* K₂UMoO₆ [I4/mmm, No. 139]: r2SCAN+U average volume of potassium atoms by Bader partitioning 16.8 Å^3, average volume of uranium atoms by Bader partitioning 14.1 Å^3, average volume of molybdenum atoms by Bader partitioning 10.5 Å^3, average volume of oxygen atoms by Bader partitioning 13.7 Å^3